Within DFT-r2SCAN, Ni2Y2CaSi4 (No. 63) is found to have a calculated band gap of 0.00 eV.